DFT results

compound, symmetry, system, functional, remark, surface energy σ [J/m2]
BaZnSbP, P4/nmm, (102) surface, r2SCAN+rVV10, -, 0.59
HfCoGe, "Pnma, #62", "(100) facet, thickness t = 16.0 Å", TM, doubtful: it includes the strain energy of another functional's geometry, 2.65
Ti₂Pt₂InBi, "I-42d, #122", "(110) facet, thickness t = 6.6 Å", rMS-RPBEl, doubtful: it includes the strain energy of another functional's geometry, 1.50
Nb₂O₂(Se₂O₅)(SeO₃)₂, "Pc, #7", (100) facet, r2SCAN+rVV10, may be polar, 1.15
Sr₄ZnIn, "P4/mmm, #123", "(110) facet, thickness t = 5.6 Å", DFT-PBEsol, -, 0.48
cubic RbCdF3, Pm-3m, "(100) surface, ending in half a plane of RbF over CdF2", DFT (r2SCAN), -, 0.54
YB₆ (yttrium hexaboride), "Pm-3m, #221", "(110) facet, thickness t = 8.6 Å", HISS, doubtful: it includes the strain energy of another functional's geometry, 3.14
ThPt4Si, P6/mmm, (11-20) surface, DFT-PBEsol, -, 1.62
As₂OS₂, "P-1, #2", (1-10) facet, r2SCAN+rVV10, -, 0.28
Nd₂Rh₂Pd₄B, "P4/mmm, #123", (111) facet, DFT (r2SCAN), -, 1.73
Na₆MgCd₈Al₈P₁₆, "P1, #1", (001) facet, DFT (r2SCAN), -, 0.68
GaTeCl, "Pbca, #61", (001) facet, r2SCAN+rVV10, -, 0.10
Al₂Ge₂O₇, "P1, #1", (-111) facet, DFT-PBEsol, may be polar, 1.23
schafarzikite-type NiSb₂O₄, -, (100) facet, DFT (r2SCAN), -, 0.49
Fe₃Ni₁₂Zn, "P4/mmm, #123", (113) facet, DFT (r2SCAN), -, 2.33
V₃Cr, "P4/mmm, #123", "(110) facet, thickness t = 4.1 Å", SG4, doubtful: it includes the strain energy of another functional's geometry, 3.00
K2NiF4-type dicalcium silicate, -, "(100) facet, thickness t = 3.6 Å", DFT (LDA), doubtful: it includes the strain energy of another functional's geometry, 1.36
Nb4GeSe8, F-43m, "(001) surface, 5.2 Å film", DFT-PBEsol, -, 0.43
Mg₈Cd₁₅SiS₂₄, "P1, #1", (-111) facet, DFT (r2SCAN), -, 0.43
NaSr2NdTi4O12, P-42m, (102) surface, r2SCAN+rVV10, -, 1.48
CsPbF3, Amm2, (211) surface, r2SCAN+rVV10, -, 0.26
ScTi₄Co₃Pd₁₂, "P4mm, #99", (112) facet, DFT (r2SCAN), -, 2.06
MgNiO2, P4/nmm, (001) surface, r2SCAN+U, -, 1.01
Co₄Si, "I4/m, #87", "(101) facet, top layer a half layer of Si, then Co", DFT (r2SCAN), -, 2.37